Calculations on Be2SnGeBi2As2 [#5] with SG4 yield a density of states within about 0.2 eV of the Fermi level of 0.066 states/eV per atom.
Calculations on SrSiN2 [#14] with DFT (r2SCAN) yield an electronic permittivity by r2SCAN of 4.43.
With r²SCAN+rVV10, we obtain for the rubidium gold iodide RbAuI3 [#12] an elastic constant (C11) of 23.8 GPa, an elastic constant (C12) of 8.2 GPa, an elastic constant (C13) of 13.7 GPa, an elastic constant (C22) of 29.5 GPa, an elastic constant (C23) of 13.0 GPa and an elastic constant (C33) of 16.2 GPa.
Calculations on Ca3Ru2O7 [Cmc21] with DFT (r2SCAN) yield a mean on site force constant (Ca) of 121 N/m, a mean on site force constant (Ru) of 443 N/m and a mean on site force constant (O) of 162 N/m.
Calculations on the lanthanum gallium phosphide La3GaP4 [#166] with r²SCAN+rVV10 yield a volume of 24.6 Å³/atom.
Calculations on the calcium lanthanum telluride CaLa4Te5 [#87] with r²SCAN+rVV10 yield a field gradient Vzz (Ca) of 0.55 ×10²¹ V/m², a field gradient's asymmetry (Ca) of 0.00, a quadrupole coupling size (Ca) of 0.539 MHz, a highest NQR line (Ca) of 0.115 MHz, a field gradient Vzz (La) of -0.54 ×10²¹ V/m² and a field gradient's asymmetry (La) of 0.87.
With DFT (r2SCAN), we obtain for CaCoGa2Al4 intermetallic [#123] a resistivity at 300 K of 14.2 μΩ cm.
With DFT (r2SCAN), we obtain for benitoite-type TlGe3TaO9 an electron density of states mass of 2.6 m_e, an effective density of conduction states at 300 K of 1e+20 per cm³, a distance to the next conduction band of 0.04 eV, a hole mass of 4.7 m_e, a hole density of states mass of 7.2 m_e and an effective density of valence states at 300 K of 4.9e+20 per cm³.
Calculations on 3R-molybdenum disulfide with evGW0 from r²SCAN yield a least direct gap by evGW0 of 2.16 eV.
Calculations on GeSiO4 [I41md] (+2% uniaxial strain along [110], other dimensions held) with hybrid DFT (HSE06) yield a calculated smallest direct gap of 5.061 eV.
With r²SCAN+rVV10, we obtain for a cubic RuSe2(100)/cubic CdS(100) junction a work of separation of 0.958 J/m², a shortest distance across of 2.64 Å and an interface dipole of 0.487 eV.
With HSEsol+SOC, we obtain for Ir8Ni intermetallic [#139] (+1.5% uniaxial deformation along [100]) a calculated band gap of 0.00 eV.